DFT results

| crystal | symmetry | theory | result |
|---|---|---|---|
| Th2CBr3 | C2/m | r²SCAN+rVV10 | electron effective mass along a direction 19° from [100] 1.7 m_e; b-axis electron effective mass 2.1 m_e; effective electron mass at 19° to the ab-plane normal 7.4 m_e |
| Na3Ca2US6 | C2/m | r²SCAN | b-axis electron effective mass 4.9 m_e; electron effective mass m_e* along the a direction 7.2 m_e |
| Rb3Ce2InSe6 | C2/m | r²SCAN+rVV10 | b-axis electron effective mass 0.73 m_e; electron effective mass m_e* along the a direction 0.73 m_e; electron effective mass perpendicular to the ab plane 16 m_e |
| Ag2RuO4 | Pnma | r²SCAN | electron effective mass m_e* along the a direction 1.3 m_e; b-axis electron effective mass 6.7 m_e; c-axis electron effective mass 10 m_e |
| C36H34N2 | P-1 | r²SCAN+rVV10 | electron m* at 14° relative to [011] 11 m_e; electron m* at 7° relative to [11−1] 13 m_e |
| Na2TlAsCl6 | R3 | r²SCAN+rVV10 | m_n* parallel to the (001) plane 2.1 m_e; c-axis electron effective mass 1.8 m_e |
| C16H24Br2O8 | P-1 | r²SCAN+rVV10 | c-axis electron effective mass 2.8 m_e; electron m* at 27° relative to [111] 42 m_e |
| Sr2Pb2SmCu3O8 | P4/mmm | r²SCAN | m_n* parallel to the (001) plane 0.68 m_e; c-axis electron effective mass 2.8 m_e |
| hexagonal Tb(OH)3 | - | r²SCAN | m_n* parallel to the (001) plane 0.62 m_e; c-axis electron effective mass 0.56 m_e |
| C10H17BN4O5 | P21 | r²SCAN+rVV10 | b-axis electron effective mass 6.5 m_e |
| TaClF8 | Pcca | r²SCAN+rVV10 | electron effective mass m_e* along the a direction 5.0 m_e; c-axis electron effective mass 6.6 m_e |
| Cs2BaCl4 | Pbam | r²SCAN+rVV10 | c-axis electron effective mass 0.49 m_e; electron effective mass m_e* along the a direction 0.59 m_e; b-axis electron effective mass 0.59 m_e |
| Pb3O2(OH)Cl | Pmc21 | r²SCAN+rVV10 | c-axis electron effective mass 0.45 m_e; electron effective mass m_e* along the a direction 0.54 m_e; b-axis electron effective mass 0.68 m_e |
| PbSnIBr3 | Cmcm | r²SCAN+rVV10 | c-axis electron effective mass 0.14 m_e; electron effective mass m_e* along the a direction 3.6 m_e; b-axis electron effective mass 48 m_e |
| MgV2O6 | C2/c | r²SCAN | c-axis electron effective mass 2.7 m_e; b-axis electron effective mass 10 m_e; electron effective mass perpendicular to the bc plane 30 m_e |
| C12H12Br2CuN2 | C2/c | r²SCAN+rVV10 | b-axis electron effective mass 7.6 m_e; effective electron mass at 31° to the ab-plane normal 34 m_e |